Simulation summary

CsInH4 (space group I41/amd) | r2SCAN+rVV10 | crystallographic density D_x 3.50 g/cm3 | cohesive energy E_c 2.28 eV atom⁻¹
Bi2InSe4I (space group P3m1) | r2SCAN+rVV10 | crystallographic density D_x 6.78 g/cm3 | cohesive energy E_c 3.02 eV atom⁻¹
LaH4 (space group I4/mmm) | r2SCAN+rVV10 | crystallographic density D_x 5.16 g/cm3 | ΔE vs. competing phases 255 meV per atom | cohesive energy E_c 3.02 eV atom⁻¹ | Fermi-level density of states 0.25 per eV per atom
CoFeTa4O12 (space group Cmmm) | r2SCAN+U | crystallographic density D_x 8.23 g/cm3 | ΔE vs. competing phases 0 meV per atom
OH2I2 (space group C2/m), no spin | r2SCAN+D4 | crystallographic density D_x 3.62 g/cm3
Hf2Ir5AlB2 (space group P4/mbm) | PBE | crystallographic density D_x 16.43 g/cm3 | ΔE vs. competing phases 57 meV per atom | cohesive energy E_c 7.38 eV atom⁻¹ | Fermi-level density of states 0.35 per eV per atom
Gd2Ru2In (space group Immm) | r²SCAN | crystallographic density D_x 9.64 g/cm3 | cohesive energy E_c 4.98 eV atom⁻¹ | Fermi-level density of states 0.68 per eV per atom
MoO3 (space group P-1) | r²SCAN | crystallographic density D_x 4.42 g/cm3 | ΔE vs. competing phases 38 meV per atom | cohesive energy E_c 5.57 eV atom⁻¹ [experiment: MoO3 (Pnma): density = 4.7 g/cm³ (given as relative density); MoO3 (orthorhombic, Pnma): cohesive energy = 2136 kJ/mol (atomization energy at 0 K)]